DFT results

Calculations on tetragonal Bi4Au3CuBa2 [P-4m2, No. 115] with r2SCAN+rVV10 yield an optical reflectivity R at 450 nm of 50 %, an optical reflectivity R at 550 nm of 50 %, an optical reflectivity R at 633 nm of 49 % and an optical reflectivity R at 650 nm of 50 %.

With DFT-r2SCAN, we obtain for La2Ru2Ge [C2/c] an optical reflectivity R at 450 nm of 56 %, an optical reflectivity R at 550 nm of 56 %, an optical reflectivity R at 633 nm of 57 % and an optical reflectivity R at 650 nm of 57 %.

Calculations on monoclinic SnSr2GeN [P2_1/m, No. 11] with r2SCAN+rVV10 yield an optical reflectivity R at 450 nm of 38 %, an optical reflectivity R at 550 nm of 36 %, an optical reflectivity R at 633 nm of 38 % and an optical reflectivity R at 650 nm of 38 %.

Calculations on tetragonal ScY4Te5 [I4/mmm, No. 139] with r2SCAN+rVV10 yield an optical reflectivity R at 450 nm of 22 %, an optical reflectivity R at 550 nm of 16 %, an optical reflectivity R at 633 nm of 31 % and an optical reflectivity R at 650 nm of 35 %.